tetragonal LaVO4 | r2SCAN+rVV10 | magnetic moment 0.00 μB per atom
SiTeS in Pbcm, #57 | DFT-r2SCAN | magnetic moment 0.00 μB per atom
Ta2CoSi2 in C2/m, #12 | DFT-r2SCAN | magnetic moment 0.00 μB per atom
C2H7CeO8S in P-1, #2 | r2SCAN+rVV10 | magnetic moment 0.05 μB per atom
Ba2FeF6 in Cmce, #64 | r2SCAN+U | magnetic moment 0.44 μB per atom
HfV2In in P4/mmm, on the lattice of HfZr2In | DFT-r2SCAN | magnetic moment 1.22 μB per atom
Fe5Pt4Ni in P4/mmm | OFR2 | magnetic moment 1.67 μB per atom
NaIn2UBr6 in R3 | r2SCAN+U | magnetic moment 0.30 μB per atom
MnRh2Te4 in Fd-3m | r2SCAN+rVV10 | magnetic moment 0.00 μB per atom
Sr5Np5O19 in P1 | r2SCAN+U | magnetic moment 0.00 μB per atom
CaFe2Si2 in I4/mmm, -1% uniaxial strain along [001] | DFT-r2SCAN | magnetic moment 0.81 μB per atom
Ti5Cu in Cmmm, #65 | DFT-r2SCAN | magnetic moment 0.00 μB per atom
Ba2ZnSbO6 in Fm-3m, #225 | DFT-r2SCAN | magnetic moment 0.10 μB per atom
LaCoZn2 in Cmcm, #63 | DFT-r2SCAN | magnetic moment 0.00 μB per atom
ScTa4Fe5 in P4/mmm | MS-B86bl | magnetic moment 0.28 μB per atom
Ni2Pd in Immm, #71 | DFT-r2SCAN | magnetic moment 0.65 μB per atom
Mg4MnRh6P6 in Im-3m, #229 | DFT-PBEsol | magnetic moment 0.04 μB per atom
Ba2VO4 in I4/mmm, #139 | optB86b-vdW | magnetic moment 0.11 μB per atom
CoNi2CuSi4 in R-3m, #166 | DFT-PBEsol | magnetic moment 0.00 μB per atom
Rb2Cu(CO3)2 in C2/m | r2SCAN+U | magnetic moment 0.00 μB per atom
Li2FeGaO4 in P2/m, #10 | r2SCAN+U | magnetic moment 0.00 μB per atom
Fe7Al3 in R-3m, #166 | DFT-r2SCAN | magnetic moment 1.71 μB per atom
InI2 in Pnna | r2SCANh | magnetic moment 0.00 μB per atom
BaAgCu2Cl6 in P-1, #2 | r2SCAN+U+rVV10 | magnetic moment 0.10 μB per atom